Simulation summary

TaCu5 [P4/mmm, No. 123] was studied in r2SCAN, where its unit-cell volume (Z = 1) equals 75.66 Å³. Within r2SCAN, TbB6 [Pm-3m, No. 221] is found to have a conventional cell volume of 68.32 Å³, a number of formula units Z of 1 and a volume per atom of 9.760 Å³. Within optPBE-vdW, SrCa5P3At3 [Cm] is found to have a unit cell volume of 769.0 Å³ and a number of atoms in the cell of 24. Within PBEsol, Sr2AgIn3 [Cm, No. 8] is found to have a cell volume of 331.3 Å³ and a number of formula units Z of 2. Ti4AlO2S [P-6m2, No. 187] was studied in HSE12s, where its volume of the unit cell equals 97.07 Å³, its number of formula units Z equals 1 and its volume per atom equals 12.13 Å³. MgGa2Te2Se2 [C2, No. 5] was studied in r²SCAN+rVV10, where its volume of the unit cell equals 399.1 Å³ and its number of formula units Z equals 2. Within HSE06, Li2Y2CdTe5 [R3m, No. 160] is found to have a unit cell volume (hexagonal axes, Z = 3) of 936.9 Å³. Within r²SCAN+rVV10, MnRh [Pm-3m, No. 221] is found to have a unit-cell volume of 27.32 Å³, a number of formula units Z of 1 and a volume per atom of 13.66 Å³. Within r2SCAN, Mg2Ag3Zn2 [C2/m, No. 12] is found to have a unit-cell volume of 235.1 Å³, a number of formula units Z of 2 and a volume per atom of 16.79 Å³. Within PBEsol, V3Mn3Si2 [Pm, No. 6] is found to have a volume of the conventional unit cell of 91.31 Å³ and a number of atoms in the cell of 8. Ru [Fm-3m, No. 225] was studied in CHGNet 0.3.0 (machine-learned potential), where its cell volume V (4 atoms) equals 55.88 Å³. Within SG4, In4AlN4As [R3m, No. 160] is found to have a unit cell volume (hexagonal axes) of 490.6 Å³, a number of formula units Z of 3 and a volume per atom of 16.35 Å³. Sr2SI2 [R-3m, No. 166] was studied in vdW-DF3-opt2, where its volume of the conventional unit cell (hexagonal axes, Z = 3) equals 545.3 Å³. Nb6IrAl [Pm-3] was studied in r2SCAN, where its cell volume (Z = 1) equals 137.4 Å³. SrCaCu2 [Amm2, No. 38] was studied in PET-OMat-S (machine-learned potential), where its volume of the conventional unit cell equals 208.2 Å³ and its number of formula units Z equals 2. Within HSE06+D3, alpha-AlH3 is found to have a unit-cell volume (hexagonal axes) of 185.8 Å³ and a number of formula units Z of 6. ordered In0.8Ga0.2As [I-4, No. 82] was studied in PBEsol, where its cell volume V equals 539.8 Å³ and its number of atoms in the cell equals 20. Ag2Ge2RuS5 [P1, No. 1] was studied in r²SCAN+rVV10, where its unit cell volume (80 atoms) equals 1569 Å³. Within PBEsol, KBeAs [P-6m2, No. 187] is found to have a unit-cell volume of 66.55 Å³ and a number of formula units Z of 1. MnCoIrSn [Pmmm, No. 47] was studied in OFR2, where its cell volume V (Z = 1) equals 57.47 Å³ and its volume per atom equals 14.37 Å³. Within MEAM (force field), L12-ordered PtFe3 is found to have a unit cell volume of 50.44 Å³, a number of formula units Z of 1 and a volume per atom of 12.61 Å³. Within PET-OMAD-S (machine-learned potential), K4PCl [R-3m, No. 166] is found to have a conventional cell volume (hexagonal axes) of 674.1 Å³ and a number of formula units Z of 3. Within PET-OMat-S (machine-learned potential), MgYIr4 [F-43m, No. 216] is found to have a volume of the conventional unit cell (24 atoms) of 418.9 Å³. Li2CdCl4 [Imma, No. 74] was studied in r²SCAN+rVV10, where its unit cell volume (28 atoms) equals 589.4 Å³.